Computed values

| crystal | space group | theory | result |
|---|---|---|---|
| RaSrAs6 | Cm | r2SCAN+rVV10 | unscreened plasma frequency 0.75 eV; Fermi velocity vF (rms) 3.11 ×10⁵ m/s; ρ·λ 291 ×10⁻¹⁶ Ω m²; ωp,min 0.39 eV; maximum plasma frequency 1.07 eV; resistivity–mean free path product along the best axis 154 ×10⁻¹⁶ Ω m² |
| CrPtB | Cmcm | DFT-r2SCAN | unscreened plasma frequency 3.07 eV; Fermi velocity vF (rms) 3.13 ×10⁵ m/s; ρ·λ 18.6 ×10⁻¹⁶ Ω m²; ωp,min 1.63 eV; maximum plasma frequency 4.56 eV; resistivity–mean free path product along the best axis 8.72 ×10⁻¹⁶ Ω m² |
| La3InGe2 | Immm | DFT-r2SCAN | unscreened plasma frequency 1.99 eV; Fermi velocity vF (rms) 2.49 ×10⁵ m/s; ρ·λ 34.1 ×10⁻¹⁶ Ω m²; ωp,min 1.68 eV; maximum plasma frequency 2.37 eV; resistivity–mean free path product along the best axis 24.6 ×10⁻¹⁶ Ω m² |
| YNi6Ga4 | P-6m2 | DFT-r2SCAN | unscreened plasma frequency 3.57 eV; Fermi velocity vF (rms) 3.24 ×10⁵ m/s; ρ·λ 14.0 ×10⁻¹⁶ Ω m²; ωp,min 3.50 eV; maximum plasma frequency 3.72 eV; resistivity–mean free path product along the best axis 12.5 ×10⁻¹⁶ Ω m² |
| Ru2Ir3Zn | P4/mmm | DFT-r2SCAN | unscreened plasma frequency 6.78 eV; Fermi velocity vF (rms) 6.20 ×10⁵ m/s; ρ·λ 7.09 ×10⁻¹⁶ Ω m²; ωp,min 5.15 eV; maximum plasma frequency 7.47 eV; resistivity–mean free path product along the best axis 5.85 ×10⁻¹⁶ Ω m² |
| RhIrGaAl | F-43m | DFT-r2SCAN | unscreened plasma frequency 4.81 eV; Fermi velocity vF (rms) 5.70 ×10⁵ m/s; ρ·λ 16.7 ×10⁻¹⁶ Ω m² |
| CaLa3Cu2 | Pmc2_1 | DFT-r2SCAN | unscreened plasma frequency 2.47 eV; Fermi velocity vF (rms) 2.61 ×10⁵ m/s; ρ·λ 22.6 ×10⁻¹⁶ Ω m²; ωp,min 2.07 eV; maximum plasma frequency 2.72 eV; resistivity–mean free path product along the best axis 18.8 ×10⁻¹⁶ Ω m² |
| Hf3Ni3PdAs4 | Pm | DFT-r2SCAN | unscreened plasma frequency 0.94 eV; Fermi velocity vF (rms) 2.15 ×10⁵ m/s; ρ·λ 132 ×10⁻¹⁶ Ω m²; ωp,min 0.67 eV; maximum plasma frequency 1.13 eV; resistivity–mean free path product along the best axis 85.3 ×10⁻¹⁶ Ω m² |
| NbPd4Pt4 | I4/mmm | DFT-r2SCAN | unscreened plasma frequency 4.95 eV; Fermi velocity vF (rms) 3.84 ×10⁵ m/s; ρ·λ 9.18 ×10⁻¹⁶ Ω m²; ωp,min 4.41 eV; maximum plasma frequency 5.20 eV; resistivity–mean free path product along the best axis 8.66 ×10⁻¹⁶ Ω m² |
| Zr2NiIr | P21/m | DFT-r2SCAN | unscreened plasma frequency 3.85 eV; Fermi velocity vF (rms) 3.62 ×10⁵ m/s; ρ·λ 13.1 ×10⁻¹⁶ Ω m²; ωp,min 3.26 eV; maximum plasma frequency 4.21 eV; resistivity–mean free path product along the best axis 11.5 ×10⁻¹⁶ Ω m² |
| Fe2In2O7 | Fd-3m | r2SCAN+U | unscreened plasma frequency 2.10 eV; Fermi velocity vF (rms) 3.59 ×10⁵ m/s; ρ·λ 41.9 ×10⁻¹⁶ Ω m²; transport spin polarisation 100 % |
| ordered TiIn0.2Ga0.8 | P4/mmm | DFT-r2SCAN | unscreened plasma frequency 4.35 eV; Fermi velocity vF (rms) 4.26 ×10⁵ m/s; ρ·λ 11.7 ×10⁻¹⁶ Ω m²; ωp,min 2.39 eV; maximum plasma frequency 5.05 eV; resistivity–mean free path product along the best axis 8.58 ×10⁻¹⁶ Ω m² |
| Mg2NiSi2 | C2/m | DFT-r2SCAN | unscreened plasma frequency 4.77 eV; Fermi velocity vF (rms) 6.93 ×10⁵ m/s; ρ·λ 15.8 ×10⁻¹⁶ Ω m²; ωp,min 3.84 eV; maximum plasma frequency 5.65 eV; resistivity–mean free path product along the best axis 11.6 ×10⁻¹⁶ Ω m² |
| Ba2Pt4AgAs3 | P-4m2 | DFT-r2SCAN | unscreened plasma frequency 3.94 eV; Fermi velocity vF (rms) 5.36 ×10⁵ m/s; ρ·λ 17.4 ×10⁻¹⁶ Ω m²; ωp,min 3.13 eV; maximum plasma frequency 4.29 eV; resistivity–mean free path product along the best axis 14.6 ×10⁻¹⁶ Ω m² |
| Sc2Zn5In | Cmcm | DFT-r2SCAN | unscreened plasma frequency 3.58 eV; Fermi velocity vF (rms) 4.20 ×10⁵ m/s; ρ·λ 17.2 ×10⁻¹⁶ Ω m²; ωp,min 2.78 eV; maximum plasma frequency 4.54 eV; resistivity–mean free path product along the best axis 11.0 ×10⁻¹⁶ Ω m² |
| Y2HfTaN4 | P2/m | DFT-r2SCAN | unscreened plasma frequency 5.62 eV; Fermi velocity vF (rms) 7.48 ×10⁵ m/s; ρ·λ 12.2 ×10⁻¹⁶ Ω m²; ωp,min 5.29 eV; maximum plasma frequency 5.80 eV; resistivity–mean free path product along the best axis 11.5 ×10⁻¹⁶ Ω m² |